Simulation summary

formula  space group  method  result
IrPTe  P213  r2SCAN+D4  cell volume 220.7 Å³; number of atoms in the cell 12; volume per atom 18.39 Å³
SmZn2Al2  I4/mmm  PBE  cell volume 189.6 Å³; number of atoms in the cell 10; volume per atom 18.96 Å³
PtTe2  P-3m1  PET-OMAD-S (machine-learned potential)  cell volume 73.39 Å³; number of atoms in the cell 3; volume per atom 24.46 Å³
ordered Rb0.8K0.2H  R-3m  SevenNet-0 (machine-learned potential)  cell volume (hexagonal axes, 30 atoms) 814.2 Å³; volume per atom 27.14 Å³
ordered Ge0.25Si0.75O2  C2  PBEsol  cell volume (24 atoms) 352.7 Å³
MnFeNiO4  Imma  MACE-MPA-0 (machine-learned potential)  cell volume (Z = 4) 310.0 Å³
MgNbZn2  Fm-3m  HSE06  cell volume 262.0 Å³; number of atoms in the cell 16; volume per atom 16.38 Å³
LuSbO4  P2_12_12  SCAN  cell volume (12 atoms) 148.3 Å³
In2CuP  Cmcm  PBEsol  cell volume 323.4 Å³; number of formula units Z 4
ordered CdS0.2Se0.8  I-4m2  r2SCAN  cell volume (20 atoms) 562.4 Å³; volume per atom 28.12 Å³
Pd2PtSn  P4/mmm  rVV10  cell volume (Z = 1) 67.90 Å³
Ta2MoCo9  R3m  MACE-MPA-0 (machine-learned potential)  cell volume (hexagonal axes) 430.7 Å³; number of atoms in the cell 36
InGaSeTe  P-6m2  PET-OMat-S+D3(BJ) (machine-learned potential)  cell volume 235.6 Å³; number of formula units Z 2
RhPdZnAl  P4mm  r2SCAN  cell volume (4 atoms) 54.37 Å³
CuInS2  P3m1  r2SCAN  cell volume (4 atoms) 85.40 Å³
CuSnO2  P4/nmm  r2SCAN+D3(BJ)  cell volume 112.7 Å³; number of formula units Z 2